Calculated properties

| Formula | Space group | Method | Result |
|---|---|---|---|
| Cs2I6Mn | Fm-3m, cubic | r2SCAN meta-GGA | T_ord (mean field) 147 K; asymptotic Curie temperature 147 K; magnon band width 32 meV |
| CuMg5O6 | C2/m, monoclinic | r2SCAN meta-GGA | T_ord (mean field) 20 K; asymptotic Curie temperature -18 K |
| CsTc2F11 | Ibam | r2SCAN meta-GGA | T_ord (mean field) 83 K; asymptotic Curie temperature -70 K; magnon band width 12 meV; fastest spin-wave speed 4.3 km s⁻¹ |
| InMoO4Zn | Imma, orthorhombic | r2SCAN meta-GGA | T_ord (mean field) 779 K; asymptotic Curie temperature -665 K |